First-principles data

Compound; Space group; Method; Calculated band gap [eV]
CaHBr2; C2/m, No. 12; r²SCAN+rVV10; 5.3